First-principles data

Within DFT-r2SCAN, cubic Ca5Pd6Si6 (No. 229) is found to have a shear modulus of 51.2 GPa, a modulus of elasticity of 128 GPa, a Poisson's ratio of 0.25, a volumetric mass density of 5.11 g/cc, a bulk modulus of elasticity of 86.3 GPa and a universal anisotropy factor AU of 0.05.